r2SCAN+rVV10 run on C28H28MnN6O12 [P-1] finished: magnetic moment = 5.00 μB/formula unit
DFT (r2SCAN) run on monoclinic Ca3 Ni6 Y1 [Cm] finished: magnetic moment = 0.00 μB per formula unit
DFT (r2SCAN) run on tetragonal La5 Pt4 Sc4 [I4/m] finished: total spin moment per formula unit = 0.00 μB
r2SCAN+rVV10 run on cubic Ge6 O8 Si1 [F-43m] finished: magnetic moment = 0.00 μB per formula unit
rev-vdW-DF2 run on TlOCl [Pmmn] finished: total magnetic moment = 0.00 μB per formula unit
DFT (r2SCAN) run on orthorhombic B10 Ce2 Ni1 [Pbam] finished: magnetic moment = 1.32 μB per formula unit
DFT (r2SCAN) run on tetragonal N2 Ra1 Ti1 [P4/nmm] finished: net magnetic moment = 0.00 μB per formula unit
RPBE run on tetragonal As2 Ba1 Mn2 [I4/mmm] (remark: in its own antiferromagnetic order) finished: net moment per formula unit = 0.00 μB